Computed values

When Li$_4$PbGeO$_6$ (space group #5) is calculated with DFT-r2SCAN, the hull distance is 24 meV/atom, the cohesive energy per atom is 4.34 eV/atom, the theoretical density is 5.74 g/cm3 and the spin-orbit-corrected formation energy per atom is -1.815 eV/atom.
When Na3Mn2SbO6 (space group C2/m) is calculated with r2SCAN+U, the hull distance is 0.0 meV/atom, the theoretical density is 4.69 g/cm3 and the spin-orbit-corrected formation energy per atom is -1.963 eV/atom.
We ran r2SCAN+U on InGaCr2O6 (space group R3) and found that its hull distance is 45 meV/atom and its theoretical density is 6.14 g/cm3.
We ran DFT-r2SCAN on Rb$_3$Ho$_2$TmO$_6$ (space group #12) (remark: 4f levels left out) and found that its hull distance is 2 meV/atom and its theoretical density is 7.07 g/cm3.
When CuCdPdO4 (space group Imma) is calculated with DFT-r2SCAN, the hull distance is 35 meV/atom, the cohesive energy per atom is 3.73 eV/atom and the theoretical density is 6.82 g/cm3.
We ran DFT-r2SCAN on NH$_4$Zn$_4$(NH$_3$)(PO$_4$)$_3$ (space group #2) and found that its hull distance is 0.0 meV/atom, its cohesive energy per atom is 4.34 eV/atom and its theoretical density is 3.11 g/cm3.
When yttrium vanadate (space group #125) is calculated with DFT-r2SCAN, the hull distance is 77 meV/atom, the cohesive energy per atom is 6.58 eV/atom and the theoretical density is 4.83 g/cm3. As measured, YVO4 (zircon type, I41/amd) has a density of 4.25 g/cm³ (synthetic).
When RbCu$_2$(SO$_4$)$_2$(OH)·H$_2$O (space group #8) is calculated with r2SCAN+U, the hull distance is 0.0 meV/atom and the theoretical density is 3.66 g/cm3.